With PBEsol+DMFT, we obtain for orthorhombic FeMoLu (space group Imma) a Sommerfeld coefficient γ of 16.350 mJ/(mol K²). With DFT-r2SCAN, we obtain for orthorhombic Sn2CoLa (space group Pnma) a ΔE_hull of 59 meV/atom, an atomization energy per atom of 4.28 eV atom⁻¹, a N(EF) of 0.24 per eV per atom, a bare electronic specific heat coefficient γ of 2.24 mJ/(mol K²), a ρ_calc of 7.42 g/cc and an energy of formation including the spin-orbit interaction of -0.488 eV atom⁻¹. Calculations on triclinic GeMoO5 (space group P-1) with PET-MAD, harmonic, on a structure that the potential relaxed and DFT didn't yield an upper-to-lower edge frequency ratio of the lowest phonon band gap (machine-learning potential, 1 if no gap) of 1, a ZPE (MLIP) of 77.2 meV/atom and a harmonic lattice entropy at 298 K from ML force field phonons of 116.2 J/(mol K). Calculations on Ir2GaAl (space group Fm-3m) with r2SCAN, harmonic yield a high-to-low edge ratio of the lowest-lying vibrational band gap at the r2SCAN level (1 if no gap opens) of 1.08, a zero-point energy (ZPE) calculated with r2SCAN of 34.8 meV/atom and a vib. entropy (298 K, r2SCAN) of 125.2 J/(mol K). With PBEsol+DMFT, we obtain for tetragonal Co6Ti4ScMg (space group I4/mmm) (5 GPa) a Sommerfeld coefficient γ of 37.33 mJ/(mol K²). Calculations on rhombohedral NiIr2Ba (space group R3m) with PBEsol+DMFT yield a Sommerfeld coefficient γ of 1.908 mJ/(mol K²). Calculations on hexagonal SnRh2Ba (space group P63/mmc) (biaxial ε∥ = -3%, (10-10) plane) with PBEsol+DMFT yield a Sommerfeld coefficient γ of 6.512 mJ/(mol K²). With PBEsol+DMFT, we obtain for W3Ti (space group Fm-3m) (on the lattice of W3Mo) a Sommerfeld coefficient γ of 7.956 mJ/(mol K²). With DFT-r2SCAN, we obtain for tetragonal RhFeYSi2 (space group I-4m2) a ΔE_hull of 29 meV/atom, an atomization energy per atom of 5.57 eV atom⁻¹, a N(EF) of 0.44 per eV per atom, a bare electronic specific heat coefficient γ of 5.15 mJ/(mol K²) and a ρ_calc of 6.40 g/cc. With DFT-r2SCAN, we obtain for orthorhombic In3AgSc2 (space group Pmm2) a ΔE_hull of 41 meV/atom, an atomization energy per atom of 3.42 eV atom⁻¹, a N(EF) of 0.56 per eV per atom, a bare electronic specific heat coefficient γ of 7.98 mJ/(mol K²) and a ρ_calc of 6.87 g/cc. With DFT-r2SCAN, we obtain for Mg2Rh2Ge3 (space group C2/m) a ΔE_hull of 59 meV/atom, an atomization energy per atom of 4.17 eV atom⁻¹, a N(EF) of 0.30 per eV per atom, a bare electronic specific heat coefficient γ of 4.90 mJ/(mol K²) and a ρ_calc of 6.74 g/cc. With r2SCAN+rVV10, we obtain for TaTe2Br2 (space group C2/m) a ΔE_hull of 87 meV/atom, an atomization energy per atom of 3.85 eV atom⁻¹, a N(EF) of 0.11 per eV per atom, a bare electronic specific heat coefficient γ of 1.35 mJ/(mol K²), a ρ_calc of 6.80 g/cc and an energy of formation including the spin-orbit interaction of -0.580 eV atom⁻¹. With r2SCAN+rVV10, we obtain for orthorhombic CrLiRb2S4 (space group Fddd) a ΔE_hull of 89 meV/atom, an atomization energy per atom of 3.54 eV atom⁻¹, a N(EF) of 0.49 per eV per atom, a bare electronic specific heat coefficient γ of 9.28 mJ/(mol K²) and a ρ_calc of 2.82 g/cc. Calculations on cubic TbNd6Te8 (space group Fm-3m) with r2SCAN, harmonic, at constant volume yield a harmonic heat capacity at 298 K by r2SCAN of 366 J/(mol K). Calculations on amorphous Si93Zr7 oxide with r2SCAN+rVV10 (remark: a learned potential made the glass) yield a vibrational entropy S_vib at 300 K of 1.73 k_B per atom and a zero-point energy (ZPE) of 102 meV/atom. Calculations on hexagonal Zn6AuPd2 (space group P-62m) with DFT-r2SCAN yield a ΔE_hull of 70 meV/atom, an atomization energy per atom of 2.57 eV atom⁻¹, a N(EF) of 0.28 per eV per atom, a bare electronic specific heat coefficient γ of 6.03 mJ/(mol K²), a ρ_calc of 10.07 g/cc and an energy of formation including the spin-orbit interaction of -0.302 eV atom⁻¹. With PBEsol+DMFT, we obtain for monoclinic Ni2Co2Ir (space group C2/m) a Sommerfeld coefficient γ of 52.55 mJ/(mol K²). With DFT-r2SCAN, we obtain for AuSn with Pd on 4 of 10 Au sites a relative formation volume of -1.89 %, a formation energy of -0.352 eV/atom and an energy relative to competing phases of -0.0073 eV/atom. With r2SCAN+rVV10, harmonic, we obtain for PtTe5 (space group P2/m) a maximum phonon energy ħω_max (r²SCAN) of 168 cm-1, a vib. entropy (298 K, r2SCAN) of 270.0 J/(mol K), a max. imag. phonon freq. (r2SCAN, listed as negative, 0 if none) of 0 cm-1, a square root of the one-axis MSD of tellurium atoms at 0 K calculated with the r²SCAN functional of 0.0404 Å, a r2SCAN Te-projected mean phonon frequency ⟨ω⟩ of 101 cm-1 and an average force constant of the Te atoms from the r2SCAN meta-GGA of 87 N/m. With DFT-r2SCAN, we obtain for SrYB12 (space group Fm-3m) a ΔE_hull of 2 meV/atom, an atomization energy per atom of 6.23 eV atom⁻¹, a N(EF) of 0.07 per eV per atom, a bare electronic specific heat coefficient γ of 2.2 mJ/(mol K²) and a ρ_calc of 3.60 g/cc. As measured, MgTe (phase not stated) has a standard entropy of 74.5 J/(mol K) (298 K). Calculations on hexagonal magnesium telluride (MgTe) (space group P6422) with a learned potential, harmonic, on a structure that the potential relaxed and DFT didn't yield an upper-to-lower edge frequency ratio of the lowest phonon band gap (machine-learning potential, 1 if no gap) of 1.11, a ZPE (MLIP) of 28.2 meV/atom and a harmonic lattice entropy at 298 K from ML force field phonons of 77.4 J/(mol K). Calculations on tetragonal CuPd3Sr2As4 (space group P-4m2) with DFT-r2SCAN yield a ΔE_hull of 16 meV/atom, an atomization energy per atom of 3.90 eV atom⁻¹, a N(EF) of 0.37 per eV per atom, a bare electronic specific heat coefficient γ of 8.7 mJ/(mol K²) and a ρ_calc of 7.22 g/cc. Calculations on rhombohedral Cr2HfC2 (space group R-3m) (at the lattice parameters of HfW2C2) with PBEsol+DMFT yield a Sommerfeld coefficient γ of 39.045 mJ/(mol K²). Calculations on monoclinic Ni2CoV3Si3 (space group P21/c) with PBEsol+DMFT at 600 K with a fixed double counting yield a magnetic-ion contribution to the states at the poorer edge of the DMFT gap (0 if there is no gap or a wide band sets it) of 0.00 % and an electronic heat capacity coefficient by DMFT of 26.1 mJ/(mol K²). With DFT-r2SCAN, we obtain for orthorhombic Ir5Co3 (space group Cmmm) a ΔE_hull of 61 meV/atom, an atomization energy per atom of 6.16 eV atom⁻¹, a N(EF) of 0.89 per eV per atom, a bare electronic specific heat coefficient γ of 16.72 mJ/(mol K²), a ρ_calc of 17.94 g/cc and an energy of formation including the spin-orbit interaction of 0.052 eV atom⁻¹. With DFT-r2SCAN, we obtain for tetragonal CuPd5Ni2 (space group I4/mmm) a ΔE_hull of 93 meV/atom, an atomization energy per atom of 4.17 eV atom⁻¹, a N(EF) of 0.71 per eV per atom, a bare electronic specific heat coefficient γ of 13.44 mJ/(mol K²) and a ρ_calc of 10.75 g/cc. Measurements on AlSb (zincblende, F-43m) find a heat capacity of 46.4 J/(mol K) (298.15 K). Calculations on wurtzite aluminum antimonide (AlSb) with r2SCAN+rVV10 yield a heat capacity Cv at 50 K of 15.0 J/(mol K), a heat capacity Cv at 100 K of 27.4 J/(mol K), a heat capacity Cv at 200 K of 40.8 J/(mol K), a heat capacity Cv at 298 K of 45.4 J/(mol K), a heat capacity Cv at 600 K of 48.6 J/(mol K) and a heat capacity Cv at 1000 K of 49.4 J/(mol K). Calculations on a-Ge5Te62Se33 with r2SCAN+rVV10 (remark: a learned potential made the glass) yield a vibrational entropy S_vib at 300 K of 5.88 k_B per atom and a zero-point energy (ZPE) of 19.3 meV/atom. Calculations on Cu5Sn4 with 3/15 substitution of Cu atoms by Zn and 2/12 substitution of Sn atoms by Bi with DFT-r2SCAN (remark: it fails the test of stability) yield a relative formation volume of -5.60 %, a formation energy of 0.0192 eV/atom and an energy relative to competing phases of 0.080 eV/atom. Calculations on tetragonal Ga2AuLa5 (space group I4/mcm) with DFT-r2SCAN yield a ΔE_hull of 40 meV/atom, an atomization energy per atom of 4.16 eV atom⁻¹, a N(EF) of 0.92 per eV per atom, a bare electronic specific heat coefficient γ of 17.28 mJ/(mol K²), a ρ_calc of 7.16 g/cc and an energy of formation including the spin-orbit interaction of -0.574 eV atom⁻¹. Calculations on orthorhombic Mg2BaSi2O7 (space group Cmcm) with r2SCAN, harmonic yield a high-to-low edge ratio of the lowest-lying vibrational band gap at the r2SCAN level (1 if no gap opens) of 1.04, a zero-point energy (ZPE) calculated with r2SCAN of 83.3 meV/atom and a vib. entropy (298 K, r2SCAN) of 217 J/(mol K). Calculations on tetragonal Pt12Rh3V (space group P4/mmm) with DFT-r2SCAN yield a ΔE_hull of 32 meV/atom, an atomization energy per atom of 5.72 eV atom⁻¹, a N(EF) of 1.36 per eV per atom, a bare electronic specific heat coefficient γ of 51.4 mJ/(mol K²), a ρ_calc of 18.83 g/cc and an energy of formation including the spin-orbit interaction of -0.146 eV atom⁻¹.